First-principles data

MgZn2S2Se in P3m1 by GGA-PBE -> conventional cell volume 133.6 Å³, number of formula units Z 1, volume per atom 22.26 Å³
RbTi2F9 in C2/c, monoclinic by r²SCAN -> unit cell volume (Z = 4) 767.5 Å³, volume per atom 15.99 Å³
ordered SnSe0.5Te0.5 in R-3m, rhombohedral by GGA-PBE -> unit-cell volume (hexagonal axes) 361.0 Å³, number of atoms in the cell 12
fluorite-type SnO2 in Fm-3m by GGA-PBE -> unit-cell volume (Z = 4) 140.8 Å³
Zr4TiRuN6 in Amm2, orthorhombic by r²SCAN -> volume of the conventional unit cell (24 atoms) 278.9 Å³
rock salt CaSe by r²SCAN -> volume of the unit cell (Z = 4) 208.8 Å³
Ga2AlP2As in P3m1 by GGA-PBEsol -> cell volume V (6 atoms) 126.2 Å³, volume per atom 21.03 Å³
KRbLaYTe3S in Pm by HISS -> conventional cell volume 288.8 Å³, number of formula units Z 1, volume per atom 36.10 Å³
Hf2W2N3 in Imm2 by GGA-PBEsol -> unit cell volume 164.3 Å³, number of atoms in the cell 14, volume per atom 11.73 Å³
K2ZnO2 in Ibam, orthorhombic by r2SCAN+rVV10 -> unit cell volume (20 atoms) 327.8 Å³
LaMnP2 in R-3m by GGA-PBEsol -> volume of the conventional unit cell (hexagonal axes) 212.3 Å³, number of formula units Z 3
Co2Ag5Al in P4mm, tetragonal by MACE-MPA-0 (machine-learned potential) -> cell volume V (8 atoms) 125.0 Å³, volume per atom 15.62 Å³
Ra2Cu3O4Br2 in I4/mmm, tetragonal by r2SCAN+U -> volume of the unit cell 486.0 Å³, number of atoms in the cell 22, volume per atom 22.09 Å³
InGa3Al4P8 in R3m by GFN1-xTB (tight binding) -> unit cell volume (hexagonal axes) 1068 Å³, number of atoms in the cell 48
Pd5GaP in P4/mmm, tetragonal by SevenNet-0 (machine-learned potential) -> cell volume V (7 atoms) 106.7 Å³, volume per atom 15.24 Å³
Y2Fe4AlSi3 in Amm2 by r²SCAN -> unit cell volume (20 atoms) 320.0 Å³